Calculated properties

C6H10O3N2·H2O (P1) by r2SCAN+rVV10 → electron density of states mass 2.8 m_e, effective density of conduction states at 300 K 1.2e+20 per cm³, distance to the next conduction band 0.62 eV, hole mass 3.9 m_e, hole density of states mass 9.1 m_e, effective density of valence states at 300 K 6.8e+20 per cm³
C10H12O14Y2 (P-1), holes by r2SCAN with spin–orbit coupling (remark: The holes are so heavy that they may hop rather than move in bands, which the calculation assumes) → highest power factor over relaxation time (300 K) 4.8 ×10¹⁰ W/(m K² s), highest power factor over relaxation time (600 K) 4.4 ×10¹⁰ W/(m K² s), highest power factor over relaxation time (900 K) 4.0 ×10¹⁰ W/(m K² s)